Computed values

Calculations on InAlBi<sub>2</sub> (P-4m2) with PET-OMAD-S (machine-learned potential) yield a unit cell volume of 279.1 Å³ and a number of formula units Z of 2.
With optPBE-vdW, we obtain for molybdenum diarsenide (C2/m) a conventional cell volume of 211.1 Å³, a number of atoms in the cell of 12 and a volume per atom of 17.59 Å³.
With r²SCAN+rVV10, we obtain for RbAgSn2Br6 (R3) a cell volume (hexagonal axes, Z = 3) of 1037 Å³ and a volume per atom of 34.56 Å³.
With r²SCAN, we obtain for Mg2CdBi2 (R3m) a unit cell volume (hexagonal axes) of 483.2 Å³, a number of formula units Z of 3 and a volume per atom of 32.21 Å³.
With PBE0+SOC, we obtain for B3As2Sb (P-4m2) a unit cell volume of 179.3 Å³ and a number of formula units Z of 2.
Calculations on YHfCoNi (Pmc2<sub>1</sub>) with GGA-PBE yield a conventional cell volume (Z = 2) of 142.9 Å³.
Calculations on Li3Au5 (P3m1) with GGA-PBE (remark: doubtful) yield a cell volume V of 136.8 Å³ and a number of atoms in the cell of 8.
Calculations on silicon(IV) sulfide (P4<sub>2</sub>/nmc) with r²SCAN+D3(BJ) yield a conventional cell volume of 124.7 Å³ and a number of atoms in the cell of 6.
Calculations on InGa<sub>3</sub>V<sub>4</sub>O<sub>16</sub> (C2) with r²SCAN yield a unit cell volume of 480.6 Å³ and a number of formula units Z of 2.
Calculations on Cu3Au-type HfPt<sub>3</sub> with PET-OMat-S (machine-learned potential) yield a cell volume V (Z = 1) of 65.42 Å³.
Calculations on rock-salt yttrium monoarsenide with GGA-PBE yield a unit cell volume of 198.6 Å³ and a number of formula units Z of 4.
Calculations on WMoSe<sub>2</sub>Te<sub>2</sub> (P3m1) with rev-vdW-DF2 yield a conventional cell volume (6 atoms) of 136.9 Å³.